DFT results

## cubic Y$_{12}$Co$_6$Ge (#204)
DFT (r2SCAN) results
number of interstitial electrons per formula unit: 1.46

## rhombohedral Pr$_5$Co$_2$B$_6$ (#166)
DFT (r2SCAN) results
number of interstitial electrons per formula unit: 0.21

## cubic Y$_4$ZnSb (#216)
DFT (r2SCAN) results
number of interstitial electrons per formula unit: 0.37

## Sc3GaO (C2/m)
DFT (r2SCAN) results
number of interstitial electrons per formula unit: 0.23